Computed values

We ran r2SCAN+rVV10 on a P6_3/mmc Ti2AlN (0001)/P31c Si3N4 (10-10) junction (remark: this method failed a lab check: work of separation) and found that its W_sep is 4.53 J m⁻².

When a P6_3/mmc Pt2B (0001)/I4/mcm Nb5Ge3 (110) junction is calculated with r2SCAN+rVV10, the W_sep is 4.41 J m⁻², the shortest interatomic distance across the interface is 2.57 angstrom and the CPD is 1.52 eV.

We ran r2SCAN+rVV10 on a Pnma Ni2Si (101)/I-42d CdSnP2 (110) junction (remark: this method failed a lab check: work of separation) and found that its W_sep is 2.15 J m⁻².

When the La (001)/Pd2Si (0001) interface is calculated with r2SCAN+rVV10 (remark: this method failed its lab check), the W_sep is 2.88 J m⁻², the W_adh (upper limit 2 × metal surface energy) is 1.68 J m⁻² and the Young's contact angle is 0 deg.

When P4/mmm FePt(101) on P21/c La2SiO5(010) is calculated with r2SCAN+rVV10 (remark: this method failed a lab check: work of separation), the W_sep is 1.33 J m⁻².

When a P4_2/mcm AgTaF6 (001)/Cmcm CsCuO (100) junction is calculated with r2SCAN+rVV10, the W_sep is 0.827 J m⁻², the shortest interatomic distance across the interface is 2.16 angstrom and the potential step due to the interface dipole is 0.982 eV.

We ran r2SCAN+rVV10 on a C2/m Al2O3 (100)/F-43m InP (100) junction, lattice match 2 and found that its W_sep is 0.564 J m⁻², its shortest interatomic distance across the interface is 2.30 angstrom and its potential step due to the interface dipole is -0.347 eV.

We ran r2SCAN+rVV10 on Cmcm LaRh(010) on Pnma GdScO3(001) (remark: this method failed a lab check: work of separation) and found that its W_sep is 1.15 J m⁻².

We ran r2SCAN+rVV10 on Fm-3m BaO(100) on P4/nmm LaSF(001), fit 2 and found that its W_sep is 0.348 J m⁻², its shortest interatomic distance across the interface is 3.37 angstrom and its potential step due to the interface dipole is -1.18 eV.

When the W (110)/Al-terminated Ti2AlN (0001) interface is calculated with r2SCAN+rVV10, the W_sep is 4.84 J m⁻², the W_adh (upper limit 2 × metal surface energy) is 4.84 J m⁻², the Young's contact angle is 76.3 deg and the equilibrium interface separation deq is 2.17 angstrom.

We ran r2SCAN+rVV10 on a Cmcm SrSn (010)/F-43m ZnSe (110) junction (remark: this method failed a lab check: work of separation) and found that its W_sep is 0.644 J m⁻².

When Tl(0001) on La2SiO5(−101) (X1 oxyorthosilicate structure) is calculated with r2SCAN+rVV10 (remark: this method failed a lab check: a work of adhesion's change between two substrates), the W_sep is 0.50 J m⁻², the W_adh (upper limit 2 × metal surface energy) is 0.50 J m⁻² and the Young's contact angle is 87 deg.

We ran r2SCAN+rVV10 on a P6_3/mmc Mg (0001)/Pm-3n Nb3Pt (100) junction, lattice match 3 and found that its W_sep is 2.67 J m⁻², its shortest interatomic distance across the interface is 2.58 angstrom and its CPD is -0.590 eV.

When the Cu (001)/LiTaO3 (10−10) interface is calculated with r2SCAN+rVV10 (remark: this method failed a lab check: a work of adhesion's change between two substrates), the W_sep is 1.00 J m⁻², the W_adh (upper limit 2 × metal surface energy) is 1.00 J m⁻² and the Young's contact angle is 120 deg.

We ran r2SCAN+rVV10 on a Fd-3m YPt2 (100)/Pa-3 CoS2 (100) junction and found that its W_sep is 2.34 J m⁻², its shortest interatomic distance across the interface is 2.28 angstrom and its CPD is -1.67 eV.

We ran r2SCAN+rVV10 on P-3m1 La2O2Se(0001) on I4/mmm BaO2(110) and found that its W_sep is 0.641 J m⁻², its shortest interatomic distance across the interface is 2.61 angstrom and its potential step due to the interface dipole is 1.33 eV.

We ran r2SCAN+rVV10 on a R-3m Sb (0001)/P6_3/mmc Ti2AlN (0001) junction and found that its W_sep is 2.47 J m⁻², its shortest interatomic distance across the interface is 2.67 angstrom and its CPD is -0.322 eV.

When a P2_1/m V2O5 (001)/P6_3/mmc MoS2 (0001) junction is calculated with r2SCAN+rVV10, the W_sep is 0.211 J m⁻², the shortest interatomic distance across the interface is 2.83 angstrom and the potential step due to the interface dipole is 1.72 eV.

We ran r2SCAN+rVV10 on a P4_2/mnm MgF2 (100)/P4/nmm BaHfN2 (001) junction, lattice match 2 and found that its W_sep is 0.290 J m⁻², its shortest interatomic distance across the interface is 3.07 angstrom and its potential step due to the interface dipole is 0.448 eV.

When a Fm-3m Pd (110)/Pnma Tl2BeF4 (001) junction is calculated with r2SCAN+rVV10 (remark: this method failed a lab check: work of separation), the W_sep is 1.11 J m⁻².

We ran r2SCAN+rVV10 on the Pd (001)/N-terminated Ta2N (0001) interface (remark: this method failed its lab check) and found that its W_sep is 2.55 J m⁻², its W_adh (upper limit 2 × metal surface energy) is 2.55 J m⁻² and its Young's contact angle is 78 deg.

When P21/c La2Si2O7(011) on Pnma SrTa2O6(100) is calculated with r2SCAN+rVV10, the W_sep is 1.41 J m⁻², the shortest interatomic distance across the interface is 2.29 angstrom and the potential step due to the interface dipole is -2.02 eV.

We ran r2SCAN+rVV10 on an I23 Bi12SiO20 (100)/C2/c BiVO4 (010) junction and found that its W_sep is 0.784 J m⁻² and its shortest interatomic distance across the interface is 2.15 angstrom.

When a Fm-3m Au (110)/Pca2_1 ZrO2 (110) junction, lattice match 3 is calculated with r2SCAN+rVV10 (remark: this method failed a lab check: work of separation), the W_sep is 1.22 J m⁻².

We ran r2SCAN+rVV10 on the TiN (001)/anatase-type TiO2 (001) interface (remark: this method failed a lab check: a work of adhesion's change between two substrates) and found that its W_sep is 1.45 J m⁻², its W_adh (upper limit 2 × metal surface energy) is 1.45 J m⁻² and its Young's contact angle is 101 deg.

We ran r2SCAN+rVV10 on Fm-3m Pt(100) on Pm-3m PdCu3(100) and found that its W_sep is 4.26 J m⁻², its shortest interatomic distance across the interface is 2.47 angstrom and its CPD is 1.20 eV.

When Im-3m V(110) on Pmn21 TaIrTe4(001) is calculated with r2SCAN+rVV10, the W_sep is 1.80 J m⁻², the shortest interatomic distance across the interface is 2.59 angstrom and the CPD is 0.313 eV.

We ran r2SCAN+rVV10 on a Pm-3m ZrRu (110)/I4/mcm Zr2Ni (110) junction, lattice match 4 and found that its W_sep is 3.86 J m⁻², its shortest interatomic distance across the interface is 2.66 angstrom and its CPD is 0.792 eV.

When P-3m1 MgBr2(0001) on F-43m GaAs(111)A, fit 2 is calculated with r2SCAN+rVV10, the W_sep is 0.254 J m⁻², the shortest interatomic distance across the interface is 3.30 angstrom and the potential step due to the interface dipole is -0.491 eV.

We ran r2SCAN+rVV10 on a P3_121 Te (10-10)/P6_3/mmc BN (0001) junction and found that its W_sep is 0.25 J m⁻², its shortest interatomic distance across the interface is 3.45 angstrom and its potential step due to the interface dipole is 0.22 eV.

When the Sc (0001)/IrO2 (100) interface is calculated with r2SCAN+rVV10 (remark: the interface didn't stay intact; this method failed its lab check), the W_sep is 11.53 J m⁻², the W_adh (upper limit 2 × metal surface energy) is 3.00 J m⁻² and the Young's contact angle is 0 deg.

We ran r2SCAN+rVV10 on a Pm-3m KMgF3 (100)/R-3m NaErS2 (10-14) junction and found that its W_sep is 0.931 J m⁻², its shortest interatomic distance across the interface is 2.49 angstrom and its potential step due to the interface dipole is -0.924 eV.